When a self-localized electron in cadmium sulfide (space group #186) is calculated with r2SCAN+rVV10 (remark: no self-trapped carrier was found), the self-trapping energy E$_{ST}$ is 0.00 eV.
We ran r2SCAN meta-GGA on a self-trapped hole (STH) in Y$_{4}$GeO$_{8}$ (space group #62) and found that its self-trapping energy E$_{ST}$ is 0.85 eV, its E$_{t}$ − E$_{v}$ is 2.49 eV and its lattice deformation energy is 1.64 eV.
We ran r2SCAN meta-GGA on a self-trapped electron in BaAl4O7 (space group Pmn21) (remark: no self-trapped carrier was found) and found that its self-trapping energy E$_{ST}$ is 0.00 eV.
When a self-localized electron in monosodium phosphoramidate (space group #173) is calculated with r2SCAN meta-GGA (remark: no self-trapped carrier was found), the self-trapping energy E$_{ST}$ is 0.00 eV.